First-principles data

GaAlS3 (P-3m1) was studied in r2SCAN, where its unit-cell volume equals 207.3 Å³ and its number of atoms in the cell equals 10. AlScMgCa2SiO8 (P2_1/m) was studied in r2SCAN, where its unit-cell volume equals 351.4 Å³ and its number of formula units Z equals 2. Within r2SCAN, GaCu3La2 (Imm2) is found to have a unit-cell volume (12 atoms) of 260.0 Å³ and a volume per atom of 21.67 Å³. Within MACE-MPA-0 (machine-learned potential), PtPdSe2S2 (P-1) (remark: doubtful: it relaxed to a cell whose proportions differ from the given one's by over 8%) is found to have a unit-cell volume of 295.9 Å³ and a number of atoms in the cell of 12. Within r2SCAN, Cs3Au3Sb2 (Cmcm) is found to have a unit-cell volume (32 atoms) of 1302 Å³. Ru2Ge3 (R-3c) was studied in HSE06, where its unit-cell volume (hexagonal axes) equals 501.6 Å³ and its number of formula units Z equals 6. rock-salt SnTe (Fm-3m) was studied in LDA, where its unit-cell volume equals 243.9 Å³ and its number of formula units Z equals 4. Ca7ZnIn16O32 (P-43m) was studied in r2SCANh, where its unit-cell volume equals 781.2 Å³ and its number of formula units Z equals 1. Within r2SCAN0, RbYTe2O6 (Pnma) is found to have a unit-cell volume of 718.8 Å³ and a number of formula units Z of 4. Within PBEsol, HfCu4Zn (F-43m) is found to have a unit-cell volume of 319.2 Å³, a number of atoms in the cell of 24 and a volume per atom of 13.30 Å³. Within SevenNet-0 (machine-learned potential), InBP2 (P-4m2) is found to have a unit-cell volume of 70.60 Å³ and a number of atoms in the cell of 4. Within PET-OMat-S (machine-learned potential), Sn2CdNiU2 (P-6m2) is found to have a unit-cell volume (Z = 1) of 129.7 Å³ and a volume per atom of 21.62 Å³. Within PBE, TiSiC2 (P3m1) is found to have a unit-cell volume of 47.15 Å³ and a number of formula units Z of 1. Within revPBE+D3, A15 SnNb3 (Pm-3n) is found to have a unit-cell volume of 142.3 Å³, a number of atoms in the cell of 8 and a volume per atom of 17.79 Å³. Ni9Ti2Sb (P4/mmm) was studied in r2SCAN, where its unit-cell volume (Z = 1) equals 141.5 Å³. Zr3S2Se4 (P3m1) was studied in MACE-MPA-0+D3(BJ) (machine-learned potential), where its unit-cell volume (9 atoms) equals 213.8 Å³. Within MACE-MPA-0 (machine-learned potential), zinc-blende SiGe (F-43m) is found to have a unit-cell volume of 173.6 Å³, a number of formula units Z of 4 and a volume per atom of 21.70 Å³. Within r2SCAN+rVV10, La4Sb3F3 (R-3m) is found to have a unit-cell volume (hexagonal axes, Z = 3) of 759.0 Å³ and a volume per atom of 25.30 Å³. Within PBE, Mn2CaBaO6 (Fm-3m) (remark: not the ground state) is found to have a unit-cell volume (40 atoms) of 464.4 Å³. ordered NaI0.5Br0.5 (P4/mmm) was studied in LAK, where its unit-cell volume equals 121.8 Å³ and its number of atoms in the cell equals 4. LaB2N3 (C222_1) was studied in r2SCAN+rVV10, where its unit-cell volume equals 269.8 Å³, its number of atoms in the cell equals 24 and its volume per atom equals 11.24 Å³. La8Ir3Pt2 (P-1) was studied in r2SCAN, where its unit-cell volume equals 399.0 Å³ and its number of formula units Z equals 1. Within PBEsol, MoTa2 (P4/mmm) is found to have a unit-cell volume of 100.5 Å³, a number of atoms in the cell of 6 and a volume per atom of 16.75 Å³. Within PBEsol, Re3Al (R-3m) is found to have a unit-cell volume (hexagonal axes, 12 atoms) of 172.9 Å³ and a volume per atom of 14.41 Å³. ordered CaAs0.25P2.75 (P1) was studied in PBEsol, where its unit-cell volume equals 336.7 Å³ and its number of atoms in the cell equals 16. Mn3Mg3Se2Te4 (P3m1) was studied in MACE-MPA-0 (machine-learned potential), where its unit-cell volume (Z = 1) equals 374.9 Å³. HgNa2SiSe4 (I-42m) was studied in BLYP, where its unit-cell volume (16 atoms) equals 429.9 Å³. Within PBEsol, SnIrRuMg (Imm2) is found to have a unit-cell volume (8 atoms) of 123.1 Å³ and a volume per atom of 15.39 Å³. Tl4OF2 (C2/m) was studied in r2SCAN+rVV10, where its unit-cell volume (Z = 2) equals 301.0 Å³. Ga3NAs2 (Pmm2) was studied in MACE-MPA-0 (machine-learned potential), where its unit-cell volume (12 atoms) equals 231.0 Å³. Within rev-vdW-DF2, CaBa2O3 (P-3m1) is found to have a unit-cell volume (Z = 1) of 111.1 Å³. Ge2N2O (Cmc2_1) was studied in SevenNet-l3i5 (machine-learned potential), where its unit-cell volume (20 atoms) equals 284.0 Å³.